Compound, Symmetry, Case, Method, Result
cubic Ni1 S1 Se1, "P213, cubic", evaluated at temperature T = 600 K, r²SCAN, lattice thermal conductivity 3.6 W/(m K); isotopically pure lattice thermal conductivity 3.7 W/(m K); lattice thermal conductivity in 100 nm grains 2.8 W/(m K); lattice thermal diffusivity 1.5 mm²/s; isochoric heat capacity 2.41 MJ/(m³ K); heat capacity weighted anharmonic linewidth percent of frequency 2.4
tetragonal Cu2 O2 Sr1, "I41/amd, tetragonal", evaluated at temperature T = 300 K, r²SCAN, lattice thermal conductivity 2.6 W/(m K); isotopically pure lattice thermal conductivity 2.6 W/(m K); lattice thermal conductivity in 100 nm grains 2.0 W/(m K); lattice thermal diffusivity 1.1 mm²/s; isochoric heat capacity 2.42 MJ/(m³ K); heat capacity weighted anharmonic linewidth percent of frequency 5.7
SrAl2O4, P21, at 600 K, r²SCAN, lattice thermal conductivity (a) 1.9 W/(m K); lattice thermal conductivity (b) 1.7 W/(m K); lattice thermal conductivity (c) 2.0 W/(m K)
rhombohedral Ba2 O8 Pt3, "R-3m, rhombohedral", evaluated at temperature T = 600 K, r²SCAN, lattice thermal conductivity 5.8 W/(m K); isotopically pure lattice thermal conductivity 5.8 W/(m K); lattice thermal conductivity in 100 nm grains 4.3 W/(m K); lattice thermal diffusivity 2.4 mm²/s; isochoric heat capacity 2.47 MJ/(m³ K); heat capacity weighted anharmonic linewidth percent of frequency 2.1